First-principles data

Calculations on TiMn$_3$Ga$_2$C$_2$ in P3m1 with r2SCAN yield a magnetic moment of 0.39 μB/atom.
Calculations on CsAsH$_2$ in Pmmn with r2SCAN+rVV10 shifted to the HSE06 gap yield a n (E ∥ a, λ = 589 nm) of 1.83, a refractive index along the b axis at 589 nm of 2.01 and a refractive index for 589 nm light polarised parallel to the c-axis of 1.91.
Calculations on KCa(NH$_2$)$_3$ in P2$_1$/c with r2SCAN yield a c-axis hole effective mass of 0.87 m₀, a hole effective mass along b of 5.8 m₀ and a hole effective mass perpendicular to the bc plane of 17 m₀.
With HSE06, we obtain for ordered W$_{0.5}$Mo$_{0.5}$O$_3$ in R3m (+2% strain along the [0001] axis, no transverse cell relaxation) (remark: doubtful: two programs disagree under PBEsol) a lowest optical-branch frequency at the BZ center (negative for an imaginary mode) of 57.70 1/cm.
With r2SCAN with HSE06 band edges, we obtain for Nb on W's site in Na3Ag3W2O6F6 in R-3 (remark: further charges may be stable) a number of unpaired electrons in the 0 charge state of 1 and a number of unpaired electrons in the -1 charge state of 0.00.
Calculations on Pd$_5$Au$_2$Sn in I4/mmm with r2SCAN yield a formation energy from the elements of -0.32 eV per atom.
Calculations on Li16Ta2ON8 in R-3 (at 600 K) with r2SCAN yield a 50% quantile of the κ$_L$-weighted phonon frequency distribution of 65 1/cm and a 90% quantile of the κ$_L$-weighted phonon frequency distribution of 218 1/cm.
Calculations on Ca$_3$Ge$_4$ in P6$_3$/m with r2SCAN yield an optical dielectric constant calculated with r2SCAN of 21.08.